Simulation summary

r²SCAN+U run on Li6Mn2O5F3 (space group Cc) finished: mass per unit volume = 3.55 g cm⁻³, E_compound − E_competing phases = 66 meV per atom
r2SCAN meta-GGA run on BaMnRuH6 (space group P6_3mc) finished: mass per unit volume = 4.19 g cm⁻³, E_compound − E_competing phases = 109 meV per atom, E_coh = 3.13 eV per atom